We ran optB86b-vdW on erbium aluminum garnet (ErAG) and found that its volume of the conventional unit cell is 1720 Å³ and its number of formula units Z is 8.
We ran r2SCAN on NaNbO3 in Amm2 and found that its volume of the conventional unit cell is 124.3 Å³ and its number of formula units Z is 2.
When NbBiSr2O6 in C2/m is calculated with r2SCAN, the volume of the conventional unit cell (20 atoms) is 295.5 Å³.
We ran LDA on Sb in Pm-3m and found that its volume of the conventional unit cell is 28.41 Å³ and its number of atoms in the cell is 1.